Simulation summary

La6CrGe2Se14 in P1 / r2SCAN+rVV10 / elastic constant C44: 28.8 GPa / elastic constant C55: 33.5 GPa / elastic constant C66: 32.8 GPa / elastic constant C14: 0.2 GPa / elastic constant C15: 0.0 GPa / elastic constant C16: -0.7 GPa
barium gallate (BaGa₂O₄) in C2 / r2SCAN meta-GGA / elastic constant C46: -4.8 GPa
Ca₂InSi in P2₁/m / r2SCAN meta-GGA / elastic constant C46: 2.2 GPa
CaSn5Se6 in C2/m / r2SCAN+rVV10 / elastic constant C44: 47.9 GPa / elastic constant C55: 48.4 GPa / elastic constant C66: 33.1 GPa / elastic constant C15: -21.4 GPa / elastic constant C25: 21.3 GPa / elastic constant C35: -0.2 GPa